Cu2 Ga1 In1 Te4 [I-4], (101) surface, Cu termination above Te and Cu and, on the other side, Te termination above Ga
functional: r²SCAN+rVV10
surface energy γ̄ (mean of top and bottom surfaces): 0.53 J/m^2
isotropic part of the mean tensile surface stress: 0.3 N/m

B1 Ge2 Ru3 Sc3 [P-62m], (11-20) surface, 2 Ru termination above Ge2B and, on the other side, Ru termination above 2 Sc
functional: DFT-r2SCAN
surface energy γ̄ (mean of top and bottom surfaces): 2.11 J/m^2
isotropic part of the mean tensile surface stress: 1.5 N/m

B10 Co1 Y2 [Pbam], (100) surface, B termination above Co and, on the other side, B termination above B and YB2
functional: DFT-r2SCAN
surface energy γ̄ (mean of top and bottom surfaces): 2.74 J/m^2
isotropic part of the mean tensile surface stress: 1.2 N/m

Ca5 Mg1 Zn2 [I4/mcm], (101) surface, Ca termination above Ca and Zn and, on the other side, Ca termination above Zn
functional: DFT-r2SCAN
surface energy γ̄ (mean of top and bottom surfaces): 0.69 J/m^2
isotropic part of the mean tensile surface stress: 0.2 N/m

Ca3 Ga1 In2 Mg3 [P-62m], (0001) surface, Mg3In2 termination above Ca3Ga and, on the other side, Ca3Ga termination above Mg3In2
functional: DFT-r2SCAN
surface energy γ̄ (mean of top and bottom surfaces): 0.83 J/m^2
isotropic part of the mean tensile surface stress: 0.3 N/m

C1 Cr1 Ti1 [P-62m], (11-20) surface, Cr termination above 2 Ti and, on the other side, 2 Cr termination above 3 C
functional: DFT-r2SCAN
surface energy γ̄ (mean of top and bottom surfaces): 2.47 J/m^2
isotropic part of the mean tensile surface stress: 4.5 N/m

perovskite-type YRh3B [Pm-3m], (110) surface, ending in YRhB over 2 Rh and, on the other side, ending in 2 Rh over YRhB
functional: DFT-r2SCAN
surface energy γ̄ (mean of top and bottom surfaces): 2.26 J/m^2
isotropic part of the mean tensile surface stress: 1.4 N/m

Bi4 In1 S7 [Cm], (100) surface, a half layer of Bi termination above S and S and, on the other side, a half layer of Bi termination above S
functional: r²SCAN+rVV10
surface energy γ̄ (mean of top and bottom surfaces): 0.33 J/m^2
isotropic part of the mean tensile surface stress: 0.7 N/m

Fe3Rh4Zn [R-3m], (0001) surface, ending in Zn over Rh and, on the other side, ending in Rh over Fe and Rh
functional: DFT-r2SCAN
surface energy γ̄ (mean of top and bottom surfaces): 2.32 J/m^2
isotropic part of the mean tensile surface stress: 1.7 N/m

Cd1 Mg2 Se2 Te1 [Cmc21], (100) surface, CdTe termination above MgSe and, on the other side, MgSe termination above MgSe
functional: r²SCAN+rVV10
surface energy γ̄ (mean of top and bottom surfaces): 0.44 J/m^2
isotropic part of the mean tensile surface stress: 0.4 N/m

Ge4 Pt1 Rh3 [Pm], (001) surface, Ge termination above Rh, Rh, Ge, Ge and Rh and, on the other side, Ge termination above Pt
functional: DFT-r2SCAN
surface energy γ̄ (mean of top and bottom surfaces): 1.71 J/m^2
isotropic part of the mean tensile surface stress: -1.1 N/m

Ag3 O4 P1 [C2/c], (10-1) surface, a half layer of Ag termination above O
functional: DFT-r2SCAN
surface energy γ̄ (mean of top and bottom surfaces): 0.48 J/m^2
isotropic part of the mean tensile surface stress: 0.0 N/m

rhombohedral Ca3SiO5, (01-12) surface, O termination above O and 2 O and, on the other side, 3 O termination above Ca
functional: DFT-r2SCAN
surface energy γ̄ (mean of top and bottom surfaces): 1.26 J/m^2
isotropic part of the mean tensile surface stress: 0.5 N/m

Ir1 Ni1 O6 Pt1 [P-31c], (0001) surface, 3 O termination above PtIr and, on the other side, Ni termination above 3 O
functional: DFT-r2SCAN
surface energy γ̄ (mean of top and bottom surfaces): 0.76 J/m^2
isotropic part of the mean tensile surface stress: -2.1 N/m

R-phase Mg23Al30, (0001) surface, Mg termination above 3 Al and, on the other side, 3 Al termination above 6 Mg
functional: DFT-r2SCAN
surface energy γ̄ (mean of top and bottom surfaces): 0.81 J/m^2
isotropic part of the mean tensile surface stress: 1.0 N/m

Hf1 N5 Y4 [I4], (001) surface, Hf1 N5 Y4 termination above Hf1 N5 Y4
functional: DFT-r2SCAN
surface energy γ̄ (mean of top and bottom surfaces): 1.18 J/m^2
isotropic part of the mean tensile surface stress: 2.4 N/m

Mn3 Ni2 P3 Rh1 [Amm2], (011) surface, Mn termination above P and Rh and, on the other side, Mn termination above P and Ni
functional: DFT-r2SCAN
surface energy γ̄ (mean of top and bottom surfaces): 1.51 J/m^2
isotropic part of the mean tensile surface stress: 2.5 N/m

Au1 In1 La1 [P-62m], (0001) surface, Au2In3 termination above La3Au and, on the other side, La3Au termination above Au2In3
functional: DFT-r2SCAN
surface energy γ̄ (mean of top and bottom surfaces): 1.18 J/m^2
isotropic part of the mean tensile surface stress: 0.8 N/m

As3 Cr4 [Cm], (20-1) surface, a half layer of Cr termination above As and, on the other side, a half layer of Cr termination above CrAs
functional: DFT-r2SCAN
surface energy γ̄ (mean of top and bottom surfaces): 0.90 J/m^2
isotropic part of the mean tensile surface stress: 0.6 N/m

Co1 Nd1 Si3 [I4mm], (101) surface, Nd termination above Si and, on the other side, Si termination above Si and Co
functional: DFT-r2SCAN
surface energy γ̄ (mean of top and bottom surfaces): 1.49 J/m^2
isotropic part of the mean tensile surface stress: 1.8 N/m

La6Sb5Te [C2/m], (010) surface, ending in La2SbTe over La2Sb2 and, on the other side, ending in La2Sb2 over La2Sb2
functional: r²SCAN+rVV10
surface energy γ̄ (mean of top and bottom surfaces): 1.11 J/m^2
isotropic part of the mean tensile surface stress: 0.8 N/m

B2 Fe2 Y1 [I4/mmm], (001) surface, Y termination above B and, on the other side, B termination above 2 Fe
functional: DFT-r2SCAN
surface energy γ̄ (mean of top and bottom surfaces): 2.10 J/m^2
isotropic part of the mean tensile surface stress: -0.8 N/m

HoCuPb [P63mc], (0001) surface, ending in Cu over Pb and, on the other side, ending in Ho over Pb
functional: DFT-r2SCAN
surface energy γ̄ (mean of top and bottom surfaces): 1.49 J/m^2
isotropic part of the mean tensile surface stress: 0.5 N/m

B6 Ba7 Fe1 O18 [P-1], (100) surface, B termination above O and, on the other side, Ba termination above 2 O
functional: DFT-r2SCAN
surface energy γ̄ (mean of top and bottom surfaces): 0.68 J/m^2
isotropic part of the mean tensile surface stress: 0.5 N/m